formula  space group  method  result
Na4Fe(As3O9)2·4H2O  P-1  r²SCAN+U  cell volume 487.5 Å³; number of formula units Z 1; volume per atom 11.89 Å³
lithium rhodate(IV)  C2/m  r²SCAN  cell volume (24 atoms) 212.4 Å³
Rb3Sn4  I-43m  r²SCAN  cell volume 708.4 Å³; number of atoms in the cell 14
Mo2Nb3W2  R-3m  GGA-PBEsol  cell volume (hexagonal axes, 21 atoms) 340.4 Å³
CdInSbTe  R3m  HSE06+D3  cell volume (hexagonal axes, Z = 3) 401.6 Å³
S2TeZn3  Cc  r²SCAN+rVV10  cell volume (Z = 4) 527.8 Å³; volume per atom 21.99 Å³
CrMoNa2S4  P2/m  r²SCAN  cell volume (Z = 1) 146.7 Å³; volume per atom 18.34 Å³
AgCo2Cu4Ti  Pmm2  GGA-PBEsol  cell volume 97.98 Å³; number of formula units Z 1; volume per atom 12.25 Å³
SnBr4  I4/mmm  PBE+D3(BJ)  cell volume (10 atoms) 317.7 Å³
AuInSr  P-62m  r²SCAN  cell volume 237.2 Å³; number of formula units Z 3
Au2CrNi  I-4m2  r²SCAN  cell volume 120.2 Å³; number of formula units Z 2; volume per atom 15.02 Å³
ScGa3B3  R3m  MACE-MPA-0 (machine-learned potential)  cell volume (hexagonal axes) 340.2 Å³; number of formula units Z 3; volume per atom 16.20 Å³
Y2Ga2AlN5  R3m  PET-OMat-S (machine-learned potential)  cell volume (hexagonal axes, 30 atoms) 424.2 Å³
O4PdRh2  Fd-3m  GGA-PBEsol  cell volume (Z = 8) 653.3 Å³
BiBr5Sr4  C2/m  mBEEF  cell volume 797.6 Å³; number of atoms in the cell 20
CoHfRuSc  F-43m  MACE-MPA-0 (machine-learned potential)  cell volume (Z = 4) 257.8 Å³